Simulation summary

## a-Si0.69Al0.17Ca0.14O1.183N0.394
r²SCAN+rVV10 results
remark: a learned potential made the glass; this method failed its lab check; its conductivities tend to be low
kAF (T = 100 K): 0.429 W/(m K)
kAF (T = 150 K): 0.632 W/(m K)
kAF (T = 200 K): 0.778 W/(m K)
kAF (T = 250 K): 0.884 W/(m K)
kAF (T = 400 K): 1.07 W/(m K)
kAF (T = 500 K): 1.14 W/(m K)

## a-Si46N40H14 (2.864 g/cm3)
r²SCAN+rVV10 results
remark: a learned potential made the glass; this method failed its lab check; its conductivities tend to be low
kAF (T = 600 K): 1.38 W/(m K)

## a-Al0.9Sc0.1O0.965N0.357
r²SCAN+rVV10 results
remark: a learned potential made the glass; this method failed its lab check; its conductivities tend to be low
kAF (T = 100 K): 0.559 W/(m K)
kAF (T = 150 K): 0.897 W/(m K)
kAF (T = 200 K): 1.16 W/(m K)
kAF (T = 250 K): 1.35 W/(m K)
kAF (T = 400 K): 1.66 W/(m K)
kAF (T = 500 K): 1.77 W/(m K)

## a-Zr0.37La0.36Hf0.27O1.56N0.173
r²SCAN+rVV10 results
remark: a learned potential made the glass; this method failed its lab check; its conductivities tend to be low
kAF (T = 100 K): 0.405 W/(m K)
kAF (T = 150 K): 0.550 W/(m K)
kAF (T = 200 K): 0.654 W/(m K)
kAF (T = 250 K): 0.727 W/(m K)
kAF (T = 400 K): 0.837 W/(m K)
kAF (T = 500 K): 0.869 W/(m K)

## amorphous 50ZnO-26GeO2-24SiO2 (mol%)
r²SCAN+rVV10 results
remark: a learned potential made the glass; this method failed its lab check; its conductivities tend to be low
kAF (T = 600 K): 0.751 W/(m K)

## a-Ge23In6Se71
r²SCAN+rVV10 results
remark: a learned potential made the glass; this method failed its lab check; its conductivities tend to be low
kAF (T = 600 K): 0.142 W/(m K)

## amorphous Si57B24Al19 oxide
r²SCAN+rVV10 results
remark: a learned potential made the glass; the cells have voids; this method failed its lab check; its conductivities tend to be low
kAF (T = 100 K): 0.413 W/(m K)
kAF (T = 150 K): 0.577 W/(m K)
kAF (T = 200 K): 0.693 W/(m K)
kAF (T = 250 K): 0.778 W/(m K)
kAF (T = 400 K): 0.932 W/(m K)
kAF (T = 500 K): 0.988 W/(m K)

## a-Si33Te49Se18
r²SCAN+rVV10 results
remark: a learned potential made the glass; this method failed its lab check; its conductivities tend to be low
kAF (T = 600 K): 0.120 W/(m K)

## amorphous Y43Zr43Hf14 oxide
r²SCAN+rVV10 results
remark: a learned potential made the glass; this method failed its lab check; its conductivities tend to be low
kAF (T = 600 K): 1.09 W/(m K)

## a-Ge5S81Te14
r²SCAN+rVV10 results
remark: a learned potential made the glass; this method failed its lab check; its conductivities tend to be low
kAF (T = 100 K): 0.140 W/(m K)
kAF (T = 150 K): 0.149 W/(m K)
kAF (T = 200 K): 0.153 W/(m K)
kAF (T = 250 K): 0.155 W/(m K)
kAF (T = 400 K): 0.158 W/(m K)
kAF (T = 500 K): 0.158 W/(m K)

## amorphous Ta55La18Nb16Hf11 oxide
r²SCAN+rVV10 results
remark: a learned potential made the glass; this method failed its lab check; its conductivities tend to be low
kAF (T = 100 K): 0.359 W/(m K)
kAF (T = 150 K): 0.480 W/(m K)
kAF (T = 200 K): 0.568 W/(m K)
kAF (T = 250 K): 0.633 W/(m K)
kAF (T = 400 K): 0.743 W/(m K)
kAF (T = 500 K): 0.779 W/(m K)

## amorphous Ge9Te71S20
r²SCAN+rVV10 results
remark: a learned potential made the glass; the alloy has partly unmixed; this method failed its lab check; its conductivities tend to be low
kAF (T = 100 K): 0.131 W/(m K)
kAF (T = 150 K): 0.136 W/(m K)
kAF (T = 200 K): 0.139 W/(m K)
kAF (T = 250 K): 0.140 W/(m K)
kAF (T = 400 K): 0.141 W/(m K)
kAF (T = 500 K): 0.141 W/(m K)